NiPd₅Se (space group P4/mmm) by DFT (r2SCAN) -> net moment 0.00 μB per formula unit
siderite (iron carbonate) by hybrid DFT (HSE06) (remark: other calculations of this phase find no net moment) -> magnetic moment per formula unit 4.0 μB
tephroite (manganese orthosilicate) by revPBE (remark: in its own antiferromagnetic order) -> net magnetic moment 0.00 μB/formula unit
LaMgOsSi₂ (space group P4/nmm) by DFT (PBE) -> magnetic moment 0.00 μB per formula unit
MnIn₂O₄ (space group Fd-3m) by AM05+U -> net magnetic moment 0.00 μB per formula unit
Y3ZrRh4 (space group P4/mmm) by DFT (r2SCAN) -> total magnetic moment 0.00 μB per formula unit
Gd₃Fe₅O₁₂ garnet by DFT (PBEsol) (remark: doubtful: the run may have ended in a false, metastable or unconverged electronic or spin state) -> total magnetic moment 38.0 μB per formula unit
BiFeIO6 (space group P-31c) by DFT (r2SCAN) -> total spin moment per formula unit 0.00 μB
Ba₄TiP₄ (space group P-43n) by DFT (r2SCAN) -> total spin moment per formula unit 0.00 μB
La₂H₄Se (space group P-3m1) by DFT (r2SCAN) -> total magnetic moment 0.00 μB/formula unit
Cr4Si3 (space group P2) by DFT (r2SCAN) -> magnetic moment per formula unit 0.59 μB
CaLa₄ThO₈(NO₃)₂ (space group P-1) by DFT (r2SCAN) -> magnetic moment per formula unit 0.00 μB
KNbN2 (space group P41212) by DFT (r2SCAN) -> total spin moment 0.00 μB/formula unit
MnPt₄Zn₃ (space group I4/mmm) by DFT (r2SCAN) -> net magnetic moment 0.00 μB/formula unit
CuMgV2O6 (space group C2221) by r²SCAN+U (remark: the magnetic order is undecided) -> total spin moment 1.0 μB/formula unit
Cu7HgTeI7 (space group R3m) by DFT (r2SCAN) -> net magnetic moment 0.00 μB/formula unit